formula & symmetry & functional & result \\
\hline
CaMnF6 & R-3 & PBEsol+U & unit cell volume (hexagonal axes) 305.2 Å³; number of formula units Z 3; volume per atom 12.72 Å³ \\
Ba3BiSnO4 & Cmcm & DFT-r2SCAN & unit cell volume 3113 Å³; number of atoms in the cell 144 \\
FePt2Ni & Pmmm & MS-B86bl & unit cell volume (Z = 1) 53.20 Å³; volume per atom 13.30 Å³ \\
Cd3HgS2Se2 & Cm & DFT-PBE & unit cell volume 450.5 Å³; number of formula units Z 2 \\
BaSn5 & P6/mmm & DFT-r2SCAN & unit cell volume 182.4 Å³; number of formula units Z 1; volume per atom 30.40 Å³ \\
TiMo3C4 & R-3m & DFT-r2SCAN & unit cell volume (hexagonal axes, Z = 3) 246.0 Å³ \\
CdYAsSe & R3m & DFT-HSE06 & unit cell volume (hexagonal axes) 379.8 Å³; number of formula units Z 3 \\
KAg2PO4 & I-42m & MACE-MPA-0 (machine-learned potential) & unit cell volume 244.3 Å³; number of atoms in the cell 16 \\
TaW5 & Cmmm & PET-OMat-S (machine-learned potential) & unit cell volume 197.4 Å³; number of atoms in the cell 12; volume per atom 16.45 Å³ \\
Ta3Rh & Pm-3n & DFT-r2SCAN & unit cell volume (Z = 2) 135.6 Å³ \\
BaCaTi2O6 & Amm2 & r2SCAN+rVV10 & unit cell volume 242.4 Å³; number of atoms in the cell 20 \\
CoC4 & P-3m1 & r2SCAN+rVV10 & unit cell volume (Z = 5) 168.0 Å³ \\